- orthorhombic VCoB<sub>3</sub> [Cmcm]: r2SCAN crystallographic density D<sub>x</sub> 6.14 g/cm³, formation energy ΔE<sub>cp</sub> relative to the most competing phases -4 meV atom⁻¹, cohesion energy 6.19 eV/atom, DOS(E<sub>F</sub>) 0.34 per eV per atom
- monoclinic Zr<sub>2</sub>Ni<sub>6</sub>Rh [C2/m]: r2SCAN (ρλ)_max (worst transport axis) 14.7 ×10⁻¹⁶ Ω m², transport spin polarization P<sub>t</sub> 4 %